Calculated properties

SnS on GaTe was studied in r²SCAN+rVV10 with HSE06 band edges, where its conduction band step from the bottom layer to the top layer equals 0.593 eV.